[PET-OMat-S (machine-learned potential)] Ca122 (space group P-3m1) (remark: not the ground state): unit-cell volume (5 atoms) = 93.77 Å³
[r2SCAN+rVV10] Cu2BeI4 (space group I-42m): unit-cell volume = 402.6 Å³, number of formula units Z = 2
[PET-OMat-S (machine-learned potential)] V6RhNi (space group Pm-3): unit-cell volume (8 atoms) = 105.6 Å³, volume per atom = 13.20 Å³
[r2SCAN] Ho5 Pt2 Te2 (space group Cmce): unit-cell volume (36 atoms) = 932.0 Å³, volume per atom = 25.89 Å³
[r2SCAN] Cs2 O2 Zn1 (space group I4/mmm): unit-cell volume = 268.2 Å³, number of formula units Z = 2, volume per atom = 26.82 Å³
[PBE] TiTaP (space group Pnma): unit-cell volume = 186.5 Å³, number of atoms in the cell = 12
[r2SCAN] As3 Ga4 Sb1 (space group P3m1): unit-cell volume = 194.3 Å³, number of formula units Z = 1
[rev-vdW-DF2] ordered W0.5Mo0.5O3 (space group Pmc2_1): unit-cell volume (16 atoms) = 203.6 Å³
[LDA] ordered Ba0.8Ca0.2Te (space group R-3m): unit-cell volume (hexagonal axes) = 1150 Å³, number of atoms in the cell = 30
[PET-OMAD-S (machine-learned potential)] barium tellurite (space group P2_1/m): unit-cell volume (10 atoms) = 184.6 Å³
[r2SCAN] In6 Sr1 (space group R-3m): unit-cell volume (hexagonal axes) = 600.6 Å³, number of atoms in the cell = 21, volume per atom = 28.60 Å³
[rVV10] S2 Te2 Ti1 W1 (space group P3m1): unit-cell volume (6 atoms) = 138.1 Å³, volume per atom = 23.01 Å³
[MACE-MPA-0 (machine-learned potential)] SrCaPd2P2 (space group Pmm2): unit-cell volume (6 atoms) = 126.7 Å³
[PBEsol] Ba1 Na1 P1 (space group P-62m): unit-cell volume = 247.3 Å³, number of formula units Z = 3
[r2SCAN+D3(BJ)] As2Se2IBr (space group Pm): unit-cell volume = 171.1 Å³, number of atoms in the cell = 6
[PBEsol] Cs4 K4 Se1 Te3 (space group I4mm): unit-cell volume = 1047 Å³, number of formula units Z = 2
[r2SCAN] Ca3 Ga8 Pd3 (space group Immm): unit-cell volume (28 atoms) = 520.8 Å³
[r2SCAN+rVV10] lithium tin trichloride (space group R3c): unit-cell volume (hexagonal axes) = 728.4 Å³, number of atoms in the cell = 30, volume per atom = 24.28 Å³
[SevenNet-l3i5 (machine-learned potential)] Fe1 Ru5 Sn6 (space group C2/m): unit-cell volume (24 atoms) = 470.8 Å³
[r2SCAN+rVV10] Na2ZnSi2P4 (space group P-4m2): unit-cell volume (9 atoms) = 169.3 Å³, volume per atom = 18.81 Å³
[MACE-MPA-0 (a learned potential that was trained on PBE), at its own relaxed structure and not DFT's] Ho1 Ir1 (space group Pm-3m): unit-cell volume = 39.76 Å³, number of formula units Z = 1
[r2SCAN+rVV10] Bi1 Ni2 (space group I4/mmm): unit-cell volume (Z = 2) = 90.84 Å³
[r2SCAN+rVV10] NbNS (space group R-3m): unit-cell volume (hexagonal axes, Z = 6) = 277.4 Å³, volume per atom = 15.41 Å³
[r2SCAN] Al1 Ba1 Si1 Zn2 (space group I4mm): unit-cell volume = 214.5 Å³, number of formula units Z = 2, volume per atom = 21.45 Å³
[r2SCAN+rVV10] Sc4 Si1 Te3 (space group P2/c): unit-cell volume = 386.2 Å³, number of formula units Z = 2
[r2SCAN] Sr3SSe2 (space group Immm): unit-cell volume = 357.1 Å³, number of atoms in the cell = 12
[r2SCANh] Li2CdGeS4 (space group Pmn21): unit-cell volume (16 atoms) = 340.0 Å³
[PET-MAD-S 1.6 (machine-learned potential)] La1 P2 Y1 (space group P4/mmm): unit-cell volume = 101.6 Å³, number of atoms in the cell = 4
[r2SCAN+U] Co3 Li4 Ni5 O16 (space group Cm): unit-cell volume = 506.8 Å³, number of formula units Z = 2
[HSE06] Pt6 Sn1 W1 (space group P4/mmm): unit-cell volume (Z = 1) = 125.8 Å³, volume per atom = 15.72 Å³
[r2SCAN-L] B1 calcium oxide: unit-cell volume (8 atoms) = 110.1 Å³
[r2SCAN+rVV10] calcium amide (space group I4_1/amd): unit-cell volume = 268.5 Å³, number of atoms in the cell = 28